DFT results

Formula; Symmetry; Case; Functional; Result; measured
caesium oxide; P4/nmm, no. 129; -; DFT-PBE; "calculated density 4.76 g/cm^3; decomposition energy ΔE_d (compound minus competing phases) 108 meV/atom; E_coh per atom 2.39 eV/atom"; Cs2O (R-3m): density = 4.65 g/cm³, cohesive energy = 179 kcal/mol (298 K)
Be2ZnN2; R-3m, no. 166; -; DFT-r2SCAN; "calculated density 4.17 g/cm^3; decomposition energy ΔE_d (compound minus competing phases) 111 meV/atom; E_coh per atom 4.44 eV/atom"; -
WVNaO6; P-3, no. 147; -; DFT-r2SCAN; "calculated density 5.24 g/cm^3; E_coh per atom 5.80 eV/atom"; -
Yb2InTaO6; P21/c; -; DFT-r2SCAN; "calculated density 9.78 g/cm^3; decomposition energy ΔE_d (compound minus competing phases) 99 meV/atom; E_coh per atom 6.09 eV/atom"; -
CuLiNa2Te2; Ibam, no. 72; -; DFT-PBE; "calculated density 4.28 g/cm^3; decomposition energy ΔE_d (compound minus competing phases) 14 meV/atom; E_coh per atom 2.76 eV/atom"; -
SnICl2; P-1; -; r2SCAN+rVV10; "calculated density 4.02 g/cm^3; decomposition energy ΔE_d (compound minus competing phases) 93 meV/atom; E_coh per atom 2.75 eV/atom"; -
KCl3; P-3c1; -; r2SCAN+rVV10; "calculated density 2.31 g/cm^3; decomposition energy ΔE_d (compound minus competing phases) 17 meV/atom; E_coh per atom 2.48 eV/atom"; -
Zr3TiSb2; P-4m2; -; DFT-r2SCAN; "calculated density 7.22 g/cm^3; decomposition energy ΔE_d (compound minus competing phases) 11 meV/atom; E_coh per atom 5.21 eV/atom; DOS(E_F) 0.58 per eV per atom"; -
In2Ag7Tm3; P-3m1, no. 164; -; DFT-PBE; "calculated density 9.97 g/cm^3; decomposition energy ΔE_d (compound minus competing phases) 21 meV/atom; DOS(E_F) 0.48 per eV per atom"; -
NbTaSi2C4; P3m1, no. 156; (2,2) superlattice; DFT-PBEsol; "calculated density 6.461 g/cm^3; mean distance to the closest neighbouring atom 1.954 Å; lattice parameter a 3.185 Å; c-axis length 22.12 Å; average nearest-neighbor distance around Nb (CN = 4) 2.074 Å; average nearest-neighbor distance around Ta (CN = 4) 2.067 Å"; -
HgLi2O2; I4/mmm, no. 139; -; DFT-PBE; "calculated density 5.58 g/cm^3; E_coh per atom 3.32 eV/atom"; -
NbAuTl2O4; Amm2, no. 38; -; r2SCAN+rVV10; "calculated density 9.77 g/cm^3; decomposition energy ΔE_d (compound minus competing phases) 49 meV/atom; E_coh per atom 4.96 eV/atom"; -
OsLi2O4; P-42_1m, no. 113; -; DFT-r2SCAN; "calculated density 6.89 g/cm^3; decomposition energy ΔE_d (compound minus competing phases) 25 meV/atom; E_coh per atom 4.85 eV/atom; DOS(E_F) 0.19 per eV per atom"; -
FeSc3C4; Immm, no. 71; spin-restricted; DFT-r2SCAN; "calculated density 4.49 g/cm^3; E_coh per atom 6.38 eV/atom; DOS(E_F) 0.384 per eV per atom"; -
scandium oxysulfide; P-3m1, no. 164; -; DFT-r2SCAN; "calculated density 3.78 g/cm^3; decomposition energy ΔE_d (compound minus competing phases) 7 meV/atom; E_coh per atom 6.67 eV/atom"; -
CsCoCl3; P63/mmc; -; r2SCAN+U+rVV10; "calculated density 3.74 g/cm^3; decomposition energy ΔE_d (compound minus competing phases) -23 meV/atom"; -
Ir3Rh2Si3; Pbam, no. 55; -; DFT-PBE; "calculated density 13.13 g/cm^3; decomposition energy ΔE_d (compound minus competing phases) 68 meV/atom; E_coh per atom 6.49 eV/atom; DOS(E_F) 0.46 per eV per atom"; -
Re3SiAs6; Fmm2, no. 42; -; r2SCAN+rVV10; "calculated density 10.45 g/cm^3; decomposition energy ΔE_d (compound minus competing phases) 5 meV/atom; E_coh per atom 4.87 eV/atom"; -
SnMnNa2S4; I-4, no. 82; -; DFT-r2SCAN; "calculated density 2.84 g/cm^3; decomposition energy ΔE_d (compound minus competing phases) 17 meV/atom; E_coh per atom 3.58 eV/atom"; -
CoSc3C4; Immm, no. 71; -; DFT-r2SCAN; "calculated density 4.55 g/cm^3; decomposition energy ΔE_d (compound minus competing phases) -50 meV/atom; E_coh per atom 6.44 eV/atom; DOS(E_F) 0.26 per eV per atom"; -
YNi4In; F-43m; -; DFT-r2SCAN; "calculated density 8.53 g/cm^3; decomposition energy ΔE_d (compound minus competing phases) -23 meV/atom; E_coh per atom 4.55 eV/atom; DOS(E_F) 0.68 per eV per atom"; -
Os3K2O8; C2/m, no. 12; -; DFT-r2SCAN; "calculated density 6.85 g/cm^3; decomposition energy ΔE_d (compound minus competing phases) 83 meV/atom; E_coh per atom 5.05 eV/atom"; -
K3AuSe2; R-3c; -; DFT-r2SCAN; "calculated density 3.75 g/cm^3; decomposition energy ΔE_d (compound minus competing phases) -57 meV/atom; E_coh per atom 2.97 eV/atom"; -
tetragonal LLF; -; -; DFT-r2SCAN; "calculated density 6.20 g/cm^3; decomposition energy ΔE_d (compound minus competing phases) -21 meV/atom; E_coh per atom 5.55 eV/atom"; density = 6.19 g/cm³ (scheelite, single crystal)
BiSrO2I; Cmcm, no. 63; -; DFT-r2SCAN; "calculated density 6.48 g/cm^3; decomposition energy ΔE_d (compound minus competing phases) -95 meV/atom; E_coh per atom 4.22 eV/atom"; -
Ga2Cs2As2O7; P-3m1, no. 164; -; r2SCAN+rVV10; "calculated density 4.42 g/cm^3; decomposition energy ΔE_d (compound minus competing phases) 22 meV/atom; E_coh per atom 4.45 eV/atom"; -
GaReRu2; Fm-3m, no. 225; -; DFT-r2SCAN; "calculated density 13.46 g/cm^3; decomposition energy ΔE_d (compound minus competing phases) 241 meV/atom; E_coh per atom 5.72 eV/atom"; -
Ag3RbCs2Sb2; R-3m, no. 166; -; DFT-r2SCAN; "calculated density 5.14 g/cm^3; decomposition energy ΔE_d (compound minus competing phases) 23 meV/atom; E_coh per atom 2.38 eV/atom"; -
Mo2Nb2InO6; P4/mbm, no. 127; -; DFT-r2SCAN; "calculated density 6.90 g/cm^3; E_coh per atom 5.96 eV/atom; DOS(E_F) 0.309 per eV per atom"; -
Mg4Rh7P6; Im-3m; -; DFT-r2SCAN; "calculated density 6.89 g/cm^3; decomposition energy ΔE_d (compound minus competing phases) -12 meV/atom; E_coh per atom 4.68 eV/atom; DOS(E_F) 0.26 per eV per atom"; -
In2NbZr2Li; P4/mmm, no. 123; -; DFT-PBEsol; "calculated density 7.05 g/cm^3; DOS(E_F) 0.78 per eV per atom"; -
Ba4SbAsO; I4mm; -; r2SCAN+rVV10; "calculated density 5.24 g/cm^3; decomposition energy ΔE_d (compound minus competing phases) -5 meV/atom; E_coh per atom 4.33 eV/atom"; -